Calculated properties

* monoclinic AgSc(CO₃)₂ (space group C2/c): r²SCAN unit cell volume 441.6 Å³, number of formula units Z 4
* Ca2Rh3Co2B4 (space group Fmmm): SevenNet-0 (machine-learned potential) unit cell volume 571.3 Å³, number of atoms in the cell 44